formula & space group & functional & result \\
\hline
Pb2NiNpO8 & Cmmm & r2SCAN+U & volume of the conventional unit cell (24 atoms) 322.6 Å³ \\
monoclinic Cs$_{2}$KHSe$_{2}$O$_{8}$ & C2/m & MACE-MPA-0 (machine-learned potential) & conventional cell volume (28 atoms) 546.5 Å³; volume per atom 19.52 Å³ \\
orthorhombic Mg$_{3}$RhGa$_{2}$ & Immm & MS-PBEl & cell volume (12 atoms) 218.1 Å³ \\
LiAuF4 & C2/c & r²SCAN & cell volume 307.4 Å³; number of formula units Z 4; volume per atom 12.81 Å³ \\
WTaRe2Te8 & Imm2 & r2SCAN+rVV10 & unit cell volume 626.8 Å³; number of atoms in the cell 24 \\
IrIn2 & Fm-3m & r²SCAN & volume of the conventional unit cell 257.3 Å³; number of formula units Z 4; volume per atom 21.44 Å³ \\
tetragonal V$_{3}$WC$_{4}$ & P4/mmm & mBEEF & unit cell volume (8 atoms) 73.94 Å³ \\
alpha-ZrNI & - & r2SCAN+D4 & cell volume 147.8 Å³; number of atoms in the cell 6 \\
cubic K$_{6}$EuBr$_{8}$ & Fm$\bar{3}$m & r2SCAN+rVV10 & cell volume 2225 Å³; number of atoms in the cell 60 \\
MgAgAs-type LuNiSb & - & r²SCAN & volume of the unit cell 241.2 Å³; number of formula units Z 4 \\
CaZnUO5 & P-1 & r2SCAN+rVV10 & volume of the conventional unit cell (Z = 2) 225.9 Å³ \\
wurtzite AlAs & - & CHGNet 0.3.0 (machine-learned potential) & unit-cell volume 94.27 Å³; number of formula units Z 2 \\